Simulation summary

B2 MnPt in Pm$\bar{3}$m, no. 221 / LDA (remark: not the ground state) / net magnetisation 4.34 μB per formula unit
MoVSeTe$_3$ in P3m1, no. 156 / LDA (remark: another spin order may be lower) / net magnetisation 0.67 μB per formula unit
RaGdCuS$_3$ in Cmcm, no. 63 / r2SCAN / net magnetisation 0.00 μB per formula unit
PdFePt5 in Cm / r2SCAN (remark: another spin order may be lower) / net magnetisation 5.27 μB per formula unit
Sr$_2$Cu(BO$_3$)$_2$ in P2$_1$/c, no. 14 / r²SCAN+U (remark: the magnetic order is undecided) / net magnetisation 1.00 μB per formula unit
La$_4$Ni$_5$PtMn$_2$Si$_8$ in I$\bar{4}$2m, no. 121 / HSE06 (remark: another spin order may be lower) / net magnetisation 7.84 μB per formula unit
ErFeZn$_2$ in P$\bar{1}$, no. 2 / r2SCAN (remark: 4f moments left out; the magnetic order is undecided) / net magnetisation 2.62 μB per formula unit
LaBiOSe$_2$ in P4/nmm, no. 129 / r²SCAN+rVV10 / net magnetisation 0.00 μB per formula unit
CsZr$_3$CoAs$_2$S$_2$ in R$\bar{3}$m, no. 166 / r2SCAN / net magnetisation 0.00 μB per formula unit
Cs2HfI6 in Fm-3m / r²SCAN+rVV10 / net magnetisation 0.00 μB per formula unit
ScZrOs$_2$ in Fm$\bar{3}$m, no. 225 / r2SCAN / net magnetisation 0.00 μB per formula unit
Ba4ThHf3O12 in P4/mnc / HSE06 / net magnetisation 0.00 μB per formula unit
Ca3Zr4As3 in P21/m / r2SCAN / net magnetisation 0.00 μB per formula unit
Bi2MnTiO6 in R3 / r2SCAN / net magnetisation 0.00 μB per formula unit
NpAs$_2$ in Cmce, no. 64 / HSE06 (remark: another spin order may be lower) / net magnetisation 3.70 μB per formula unit
NaMnPaSe$_4$ in Imma, no. 74 / r²SCAN+rVV10 / net magnetisation 0.00 μB per formula unit